Calculated properties

triclinic C17H13N3O2S in P-1, #2 by r2SCAN+rVV10 => energy separation ΔE to the next valence band 0.00 eV
cubic F10FrY3 in Fm-3m, #225 by r2SCAN => energy separation ΔE to the next valence band 0.00 eV